Q: What does r2SCAN+rVV10 give for Li2In2SiS6 (Cc)?
A: The cell volume is 958.8 Å³, the number of formula units Z is 4 and the volume per atom is 21.79 Å³.

Q: What does DFT-PBEsol give for Al6Co2Ni2RhRu (Pmm2, No. 25)?
A: The cell volume is 145.3 Å³, the number of formula units Z is 1 and the volume per atom is 12.11 Å³.

Task: estimate the DFT-r2SCAN result for PbMgSe2 (Pmc21).
Answer: cell volume (Z = 2) 252.6 Å³ and volume per atom 31.58 Å³

Q: What does DFT-r2SCAN give for AlMn4Nb (F-43m, No. 216)?
A: The cell volume (24 atoms) is 373.8 Å³ and the volume per atom is 15.57 Å³.